YCuSi (P-62m) by LDA (VWN) -> density of electronic states g(E) within roughly 0.2 eV on either side of the Fermi level 0.160 states/eV per atom